CuIn3 in P21/m, #11, (110)-oriented surface, film 3.5 angstroms in thickness by r2SCAN -> surface energy 0.61 J/m2
Mg4W3TeO16 in P2, (110) surface by r2SCAN -> surface energy 1.07 J/m2